Computed values

RbAgSe<sub>4</sub> (P2<sub>1</sub>2<sub>1</sub>2<sub>1</sub>) / r²SCAN+rVV10, harmonic / maximum phonon wavenumber at the r2SCAN level: 254 cm^-1 / frequency of the leading phonon instability in r²SCAN (negative, 0 if no mode is unstable): 0 cm^-1 / lowest zone-center optical phonon frequency from r2SCAN (imaginary modes shown as negative): 24 cm^-1 / centroid of the Rb-projected phonon DOS calculated with r2SCAN: 69 cm^-1 / square root of the one-axis MSD of rubidium atoms at 0 K calculated with the r²SCAN functional: 0.0576 Å / mean force constant of Rb (r2SCAN): 27 N/m